Q: What does HSE06 give for orthorhombic In2TeSe (Fmmm)?
A: The heat of formation is -0.4 eV/atom.

Task: estimate the r2SCAN result for cubic Ba2LuTcO6 (Fm-3m).
Answer: heat of formation -2.9 eV/atom